Computed values

According to PBEsol, MgPt (space group P4/mmm) has a square-wire resistivity ρ (w = 8 nm, T = 300 K, SOC included) of 12.1 micro-ohm cm.